Simulation summary

TM run on Ta5NbC2As2 [Amm2] (remark: doubtful) finished: density of states N(E) averaged over approximately E_F ± 0.2 eV = 0.482 states/eV per atom
r²SCAN with HSE06 band edges run on GeNb2O6 [Cc], N atom occupying an O lattice site, 4a position (0.06, 0.08, 0.29), optimal growth conditions for forming this defect finished: defect formation energy at mid-gap = 1.99 eV
r²SCAN+rVV10 run on Ca2PbTe3 [Immm] finished: computed electronic band gap = 1.99 eV
r2SCAN meta-GGA run on Sb2O5 [Fdd2] finished: total (electronic + ionic) dielectric constant = 8.8 [lab value: Sb2O5 (phase not stated): static permittivity 20 (anodic passive film on the metal)]
r²SCAN+rVV10 run on film of Fe3Al(110) [Fm-3m] on Pt2Si(112) [I4/mmm] finished: work of separation (WoS) = 4.23 J/m2, d_min (film–substrate) = 2.40 Å, contact potential difference Φ(film) − Φ(substrate) = -0.43 eV
r2SCAN meta-GGA run on LaCoGa [Pnma] finished: maximum sphere-projected spin moment = 1.45 μB, altermagnetic stabilisation energy, min E_other − min E_AM = -4.4 meV per magnetic atom
r2SCAN meta-GGA run on Na5TaO5 [C2/c], calculated at 600 K finished: lattice thermal conductivity κ_L of an individual 100 nm crystallite along the a axis = 1.8 W/(m·K), single-grain lattice thermal conductivity κ_l (b axis, 100 nm grain) = 1.4 W/(m·K), lattice thermal conductivity κ_L of an individual 100 nm crystallite along the c axis = 1.6 W/(m·K)
r²SCAN+U run on lanthanum manganite [P6_3/mmc] finished: real part of the dielectric function at 633 nm = 4.4, ε″(633 nm) = 0.98
r2SCAN meta-GGA run on Ta2BAs [P63/mmc] finished: formation enthalpy = -0.77 eV/atom
PBEsol+DMFT run on SrRuCoO6 [P312], neutral O self-interstitial, 27-atom host supercell finished: largest persistent d-electron local moment in the paramagnet = 0.892 μB, largest instantaneous d-shell magnetic moment = 1.852 μB
r2SCAN meta-GGA run on strontium nickelate [P6_3mc], Ni 2p core level, reference: NiAl, in space group 221 finished: core-level-to-VBM binding energy difference = 854.81 eV, ΔBE = 2.01 eV, initial-state CLS = 1.08 eV, screening contribution to ΔE_B = 0.93 eV
DFT (PBEsol) run on Cs2PbH4 [I4/mmm] finished: lowest optical phonon frequency at Γ (imaginary shown as negative) = -1091 cm-1
r2SCAN meta-GGA run on SrZnAs2O7 [P21/c], at 300 K finished: frequency at 50% cumulative lattice thermal conductivity = 47 cm-1, frequency at 90% cumulative lattice thermal conductivity = 126 cm-1
DD-RSH-CAM run on YCuTeS [P2_1/c], missing S atom (remark: further charges may be stable) finished: E(0/2+) - E_VBM = 0.60 eV, E_CBM - E(0/2+) = 0.57 eV
DFT-LDA run on Zr3AuAl3Si2 [P-62m] finished: V/N = 16.8 A^3/atom
HSE06 hybrid DFT run on NbMo2Te4Se2 [R3m] finished: maximum magnitude of the atomic-sphere moment μ(Nb) = 0.61 μB